DFT results

Calculations on P63/mmc BN(0001) on Fm-3m Ni(111) with r²SCAN+rVV10 (remark: this method missed its lab check) yield a film's static dielectric constant along the surface normal of 3.27.
Calculations on AgNi₂IO₆ in No. 146 ((0001)-plane biaxial strain: +1%) with HSE06 (remark: not the ground state) yield a maximum spin magnetic moment on a single atom of 1.778 Bohr magnetons, an E_strain of 1.924 meV atom⁻¹ and an average of the two in-plane principal stresses (tension taken as positive) of 2.640 GPa.
With PET-OMAD-S (machine-learned potential), we obtain for Ti₂TaMo₃ in No. 65 (+2% uniaxial strain parallel to [100]) a lowest ω_opt(Γ) (< 0 if imaginary) of 118.0 cm^-1.
Calculations on alpha-MnB₂O₄ with r²SCAN+U yield a hole eff. mass (b direction) of 5.5 m_e and an effective mass of holes normal to the (100) plane of 7.7 m_e.
Calculations on CaGeN2 in I-42d with HSE06 yield a theoretical smallest direct band-gap energy Eg,dir of 4.00 eV and a theoretical band gap with SOC of 4.00 eV.
With r²SCAN with HSE06 band edges, we obtain for the CdSe(0001̄)–GdSi interface (remark: this method failed a lab check: a barrier's change between two contacts on one III–V crystal; this method failed a lab check: a barrier's change between two nitrides or other such compounds on Si or Ge; 4f levels left out) an n-SBH of -0.10 eV and a p-SBH of 1.51 eV.
With r²SCAN+U, we obtain for BiMn₂O₂(PO₄) in No. 62 a distance to the convex hull of 0.0 meV atom⁻¹, a calculated density of 5.61 g/cm3 and a formation energy with SOC of -2.113 eV/atom.
Calculations on Hf₂Mn in No. 139 with HSE06 yield a mean atomic volume of 18 Å³ per atom.
With r2SCAN, we obtain for ScGeAsTe₄ in No. 62 a calculated density of 5.38 g/cm3, a formation energy with respect to competing phases of 41 meV atom⁻¹ and a cohesive energy per atom of 3.33 eV/atom.
Calculations on Se on Mo's site in MoSeS in P-3m1 (in the growth that favours it most) with r²SCAN+rVV10 with HSE06 band edges (remark: further charges may be stable) yield a formation energy in the +2 charge state with the Fermi level at the valence band maximum of 3.99 eV, a formation energy in the +1 charge state with the Fermi level at the valence band maximum of 3.71 eV, a formation energy in the 0 charge state with the Fermi level at the valence band maximum of 3.50 eV, a formation energy in the -1 charge state with the Fermi level at the valence band maximum of 4.12 eV and a formation energy in the -2 charge state with the Fermi level at the valence band maximum of 5.29 eV.
Calculations on SrGd₂O₄ in No. 62 with HSE06 yield a ΔEf of -3.3 eV/atom.
With r2SCAN, we obtain for NiPtCuZn in F-43m an average Ni Bader charge of 0.09 e, an average Pt Bader charge of -0.83 e, an average Cu Bader charge of 0.22 e and an average Zn Bader charge of 0.52 e.